Simulation summary

[r²SCAN] BaAlSnH (space group P3m1): volume of the conventional unit cell (4 atoms) = 97.89 Å³
[r²SCAN] TaVMo (space group P4/nmm): volume of the conventional unit cell (6 atoms) = 93.72 Å³, volume per atom = 15.62 Å³
[LDA] MgScPtZn (space group F-43m): volume of the conventional unit cell = 258.7 Å³, number of formula units Z = 4
[PBE+U] Bi2Cr3SbO9 (space group C2/m): volume of the conventional unit cell = 739.2 Å³, number of atoms in the cell = 60
[r²SCAN] Ca3Pd8Sb (space group R3m): volume of the conventional unit cell (hexagonal axes) = 676.4 Å³, number of atoms in the cell = 36
[r²SCAN+D3] MnPS3 (space group C2/m) (remark: D3 may have made this false): volume of the conventional unit cell = 405.0 Å³, number of atoms in the cell = 20
[r²SCAN] MnB2S4 (space group I-4): volume of the conventional unit cell = 228.9 Å³, number of atoms in the cell = 14
[r²SCANh] ordered Mg0.5Cd0.5Sb (space group P2_1/c): volume of the conventional unit cell (16 atoms) = 461.0 Å³, volume per atom = 28.81 Å³